Simulation summary

GFN1-xTB (tight binding) gives Ge3Si (R3m) a unit-cell volume (hexagonal axes, 12 atoms) of 284.8 Å³.
DFT (PBEsol) predicts that YTaO4 (P-4m2) (remark: doubtful) has a volume of the unit cell (6 atoms) of 67.40 Å³.
DFT (PBEsol) predicts that CsI (Fm-3m) has a unit cell volume of 444.5 Å³, a number of formula units Z of 4 and a volume per atom of 55.57 Å³.
DFT (r2SCAN) gives HfO2 (Pnma) (remark: doubtful: two programs disagree under PBEsol) a cell volume V (Z = 4) of 139.0 Å³.
AM05 gives Ga3SbN3As (P3m1) a conventional cell volume (Z = 1) of 124.4 Å³.
HSEsol gives NaSrSnNbO6 (F-43m) a volume of the unit cell (Z = 4) of 500.4 Å³.
r2SCANh gives Sr2BiScO6 (Fm-3m) a conventional cell volume of 554.8 Å³ and a number of atoms in the cell of 40.
DFT (r2SCAN) gives 9R-ZnS (R3m) a unit cell volume (hexagonal axes) of 352.4 Å³ and a number of formula units Z of 9.
DFT (PBEsol) gives Ta2Ti2Ru (I4/mmm) a unit cell volume of 161.9 Å³ and a number of formula units Z of 2.
DFT (r2SCAN) gives Fe12GeSi8Te3 (P4mm) a volume of the conventional unit cell of 353.5 Å³, a number of formula units Z of 1 and a volume per atom of 14.73 Å³.
DFT (r2SCAN) gives CoPtGeSi (Pmc21) a volume of the unit cell of 111.4 Å³ and a number of formula units Z of 2.
DFT (PBEsol) gives W3Co4Ag (P3m1) a volume of the conventional unit cell of 106.9 Å³ and a number of atoms in the cell of 8.
DFT (PBEsol) predicts that ZrV3C4 (Pmm2) has a volume of the conventional unit cell (8 atoms) of 97.38 Å³.
rev-vdW-DF2 gives Ga2STe2 (C2/m) a conventional cell volume (20 atoms) of 608.5 Å³.
MACE-MPA-0 (machine-learned potential) gives RbK2ReO4 (I-4) a unit-cell volume (16 atoms) of 325.3 Å³.
DFT (PBEsol) predicts that Hf4PbGeAs6 (I-42m) has a volume of the conventional unit cell of 462.2 Å³, a number of atoms in the cell of 24 and a volume per atom of 19.26 Å³.
AM05 predicts that TaAu2Cu (P4/mmm) has a cell volume V (Z = 1) of 62.08 Å³.
DFT (r2SCAN) gives RuCuZn2 (I4/mmm) a unit cell volume of 206.2 Å³ and a number of atoms in the cell of 16.
PET-OMat-S (machine-learned potential) gives Y5CS5 (C2/m) a unit-cell volume of 486.5 Å³ and a number of atoms in the cell of 22.
PET-OMat-S+D3(BJ) (machine-learned potential) gives ZnAl2S4 (Fd-3m) a cell volume V (56 atoms) of 990.7 Å³.
DFT (r2SCAN) gives Sr3CaHf4O12 (Pm) a cell volume of 268.6 Å³ and a number of atoms in the cell of 20.
PW91 gives HfTaC2 (R-3m) a unit cell volume (hexagonal axes, 12 atoms) of 142.4 Å³.
hybrid DFT (HSE06) gives ScPdCuZn (F-43m) a unit cell volume (Z = 4) of 249.7 Å³ and a volume per atom of 15.61 Å³.
DFT (PBE) predicts that K2ICl3 (R-3m) has a volume of the unit cell (hexagonal axes) of 696.8 Å³ and a number of formula units Z of 3.
DFT (PBEsol) gives CaZr2N3 (I4/mmm) a volume of the unit cell of 147.8 Å³ and a number of atoms in the cell of 12.
DFT (r2SCAN) gives Sr2IrO3 (Immm) a unit cell volume (12 atoms) of 181.7 Å³.
DFT (PBEsol) predicts that ZnCdTa2O7 (Imma) has a unit cell volume of 541.7 Å³, a number of formula units Z of 4 and a volume per atom of 12.31 Å³.
SevenNet-l3i5 (machine-learned potential) gives cubic CaVO3 (Pm-3m) a unit cell volume (Z = 1) of 56.87 Å³ and a volume per atom of 11.37 Å³.
DFT (r2SCAN) gives InAl2BS6 (P31) a unit cell volume (30 atoms) of 612.9 Å³ and a volume per atom of 20.43 Å³.
r2SCAN+rVV10 predicts that Rb3Nd2TbTe6 (C2/m) has a cell volume (Z = 2) of 916.8 Å³.
r2SCAN+D4 gives Ta2Te (P4/nmm) a unit-cell volume of 130.7 Å³ and a number of formula units Z of 2.
PBE0 predicts that scheelite LaNbO4 has a unit cell volume (Z = 4) of 338.4 Å³.